Computed values

Calculations on C4H14Na2O9S4 in Pc with HSE06 yield a calculated min. direct gap of 5.35 eV and a calculated Eg (with SOC) of 5.34 eV.
Calculations on magnesium metavanadate in Pnma, orthorhombic with HSE06 yield a calculated min. direct gap of 3.53 eV.